Calculated properties

With r²SCAN, we obtain for the cesium vanadium selenide Cs2VSe3 (Cmcm, #63) a density of 4.43 g/cm³, an energy above competing phases of 27 meV/atom and a cohesive energy of 3.54 eV/atom. With r²SCAN, we obtain for the calcium palladium silicide CaPd2Si2 (I4/mmm, #139) a density of 5.92 g/cm³, an energy above competing phases of -47 meV/atom, a cohesive energy of 4.74 eV/atom and a states at Fermi level of 0.51 per eV per atom. With HSE06, we obtain for Rb4BeAsP (R3m, #160) a density of 2.880 g/cm³, a mean distance to the nearest neighbour of 2.860 Å, a lattice constant a of 5.892 Å, a lattice constant c of 26.28 Å and a mean distance from the Rb site to its first shell of neighbours of 3.949 Å. With r²SCAN, we obtain for Mg2NbN3 (Ccc2) a density of 3.34 g/cm³, an energy above competing phases of 209 meV/atom and a cohesive energy of 5.07 eV/atom. Calculations on ordered AgTe0.5S1.5 (Cc, #9) with r2SCAN+rVV10 yield a density of 5.39 g/cm³, an energy above competing phases of -5 meV/atom and a cohesive energy of 3.10 eV/atom. With r²SCAN, we obtain for wulfenite (lead(II) molybdate) (I41/a, #88) a density of 6.78 g/cm³, an energy above competing phases of -88 meV/atom and a cohesive energy of 5.26 eV/atom. Experimentally, it has a density of 6.92 g/cm³ (wulfenite, 298 K). With r2SCAN+rVV10, we obtain for amorphous Hf68Si32 oxynitride with 22% N (remark: a learned potential made the glass) a density of 7.51 g/cm³. Calculations on amorphous La38Hf26Si19Al17 oxide with r2SCAN+rVV10 (remark: a learned potential made the glass) yield a density of 5.963 g/cm³, a Young's modulus of 95.010 GPa, a mean coordination of the cations of 5.753, a mean bond length of 2.180 Å and a formation energy of -3.549 eV/atom. With r²SCAN, we obtain for CuNiGe2O6 (P-1) a density of 5.58 g/cm³, an energy above competing phases of 97 meV/atom and a cohesive energy of 4.74 eV/atom. Calculations on MnFe2Sn3 (Cmmm) with r²SCAN yield a density of 7.74 g/cm³. With r²SCAN, we obtain for the cesium barium bromide Cs2BaBr4 (I-42d, #122) a density of 4.31 g/cm³, an energy above competing phases of 26 meV/atom and a cohesive energy of 3.48 eV/atom. Experimentally, Cs2BaBr4 (phase not stated) has a density of 4.4 g/cm³ (Eu-doped). With r²SCAN, we obtain for the yttrium silver tin selenide YAgSnSe3 (Cmcm, #63) a density of 6.13 g/cm³.